* monoclinic ReFeF6 [C2/m]: HSE06 calculated direct gap E_g^dir 3.98 eV
* LaAu11Sn [C2/m]: r2SCAN unscreened Drude ħω_p 4.26 eV, lowest unscreened intraband plasma energy over electric-field directions 3.82 eV, −ε′/ε″ (633 nm) 0.81, α_s (opaque sample) 32 %, visible light transmittance of a 10 nm film 31 %, hyperbolic window width 0.00 eV
* tetragonal AuTiHf2 [P4/mmm]: r2SCAN resistivity–mean free path product along the worst axis 21.4 ×10⁻¹⁶ Ω m²
* NiAs-type NbS: r2SCAN elastic modulus c11 261 GPa, elastic modulus c12 134 GPa, elastic modulus c13 140 GPa, elastic modulus c33 353 GPa, elastic modulus c44 176 GPa
* ZrNCl monolayer supported on Tl(0001): r²SCAN+rVV10 rigid work of separation 0.374 J/m², interlayer spacing at the contact 3.09 Å, WF of the contact 3.66 eV
* glassy Al3NO3, Cl_i: HSE06 (remark: this method missed its lab check in oxides; a learned potential made the glass; only 3 of 6 sites gave a value) standard deviation of the vertical +1 → 0 trap level above the valence band edge, taken over sites 0.38 eV
* orthorhombic Mn2Rb3CsSb4 [Amm2]: HSE06 magnetic moment 0.80 μ_B/atom
* HfZrO4 [Pc], La on Zr's site next to Y on Zr's site, an ordered alloy: r2SCAN (0/2-) thermodynamic transition level above the valence band edge 0.25 eV
* orthorhombic TaSc3O7 [C222_1]: PBEsol lowest zone-center optical phonon frequency (negative if imaginary) -63.90 1/cm
* hexagonal Ba3Sb2P [P-62m], Sn_Sb, x_Sn = 25%: HSE06 net μ_spin per cell 1 μ_B, maximum spin magnetic moment on a single atom 0.237 μ_B
* Chevrel-phase Mo6TlS8: r2SCAN C_abs/V of a small sphere in water (400–700 nm) 7.5 μm²/μm³, C_abs/V of a small sphere in water (700–1350 nm) 3.7 μm²/μm³
* rhombohedral ScSbSe3 [R3m], p-type transport: r²SCAN with spin–orbit coupling (remark: The undoped crystal's own electrons and holes change the coefficient by 10 μV/K or more up to 10¹⁸ per cm³ at 900 K, and the second set's often at heavier doping and lower temperature too. Those values hang on the gap, and on giving electrons and holes the same relaxation time. r2SCAN usually makes a gap too narrow. HSE06 gives these bands a gap of 0.98 eV) Seebeck coefficient (1e+18 cm⁻³ doping, 300 K) 444 μV/K, Seebeck coefficient (1e+19 cm⁻³ doping, 300 K) 251 μV/K, Seebeck coefficient (1e+20 cm⁻³ doping, 300 K) 100 μV/K, Seebeck coefficient (1e+21 cm⁻³ doping, 300 K) 22 μV/K
* tetragonal Bi2Pd9Hf [P4/mmm]: r2SCAN g(E_F) 0.63 per eV per atom
* CoAs2 [P21/c]: r²SCAN with spin–orbit coupling (remark: The undoped crystal's own electrons and holes change the coefficient by 10 μV/K or more up to 10¹⁸ per cm³ at 300 K, up to 10²⁰ at 600 K and up to 10²⁰ at 900 K, and the second set's often at heavier doping and lower temperature too. Those values, of which some even have their sign reversed, hang on the gap, and on giving electrons and holes the same relaxation time. r2SCAN usually makes a gap too narrow. HSE06 gives these bands a gap of 0.28 eV) Seebeck coefficient S of the undoped material at 300 K 81 μV/K, Seebeck coefficient S of the undoped material at 600 K -1 μV/K, Seebeck coefficient S of the undoped material at 900 K -34 μV/K
* ScTiTe4 [P2/m]: r²SCAN+rVV10 first-neighbor distance r(Ti–Te) 2.78 Å, first-neighbor distance r(Sc–Te) 2.87 Å
* rhombohedral Ti3MgLa2Ba2O12 [R-3m]: r2SCAN m_e* (∥ ab) 1.2 mₑ, effective electron mass in the c direction 1.6 mₑ